Calculated properties

AgCaScF6 (space group P3); PET-MAD-S 1.6 (machine-learned potential); K0: 106 GPa
Y4CuGa3 (space group P4/mmm); r²SCAN; K0: 72 GPa
Sr2Ca3Ga4 (space group P21/c); r²SCAN; K0: 30 GPa
Sr2Au3Ga4Al (space group P-4m2); r²SCAN; K0: 76 GPa
Y6RhSn2 (space group P-62m); r²SCAN; K0: 64 GPa
Sr3Pd3Ga2 (space group Pnma); r²SCAN; K0: 51 GPa
ThVO4 (space group I41/amd); r²SCAN; K0: 163 GPa
HgHfTiAg (space group Cmm2); MACE-MPA-0 (machine-learned potential); K0: 90 GPa
Mo2CrFe3 (space group R-3m); r²SCAN; K0: 170 GPa
Li7MgGa3Al4O15 (space group C2/m); r²SCAN; K0: 152 GPa
CsCO2N5 (space group C2/c); r²SCAN; K0: 15 GPa
MoMnSi (space group Pnma); r²SCAN; K0: 178 GPa
CoNi9Cu2 (space group P4/mmm); r²SCAN; K0: 210 GPa
Ga4AlInN6 (space group R3); PET-OMat-S+D3(BJ) (machine-learned potential); K0: 169 GPa
La3Ni3Cu (space group Cmcm); r²SCAN; K0: 74 GPa
CaCd2As2 (space group P-3m1); r²SCAN; K0: 56 GPa
AgGaSe2 (space group P-4m2); vdW-DF3-opt2; K0: 55 GPa [lab value: AgGaSe2 (chalcopyrite, I-42d): bulk modulus = 65 GPa]
SrNiCuZn (space group R3m); r²SCAN; K0: 63 GPa
Mg3Se2S (space group Immm); r²SCAN; K0: 70 GPa
Mg3PdAl3Sn2 (space group P-62m); MACE-MPA-0 (machine-learned potential); K0: 57 GPa
Ho3GaTe2 (space group Immm); r2SCAN+rVV10; K0: 66 GPa
PbCd3SeS3 (space group Cm); PBEsol; K0: 35 GPa
NiIr (space group C2/m); r²SCAN; K0: 271 GPa
RhPdP (space group P4/nmm); r²SCAN; K0: 180 GPa
hexagonal WSi2 (space group P6222); PET-OMAD-S (machine-learned potential); K0: 215 GPa [lab value: WSi2 (I4/mmm): bulk modulus = 222 GPa]
Sr2Zn2SnSi (space group P-6m2); r²SCAN; K0: 48 GPa
TiV (space group Pm); r²SCAN; K0: 110 GPa
Li2TeO3 (space group C2/c); r2SCAN+rVV10; K0: 27 GPa
Hf4Fe2In5 (space group P2/m); r²SCAN; K0: 99 GPa
ScMgIr2Ga2 (space group P-3m1); r²SCAN; K0: 120 GPa
LiPtAsO5 (space group P-1); r²SCAN; K0: 86 GPa
Bi3CoO7 (space group Ama2); r2SCAN+U; K0: 124 GPa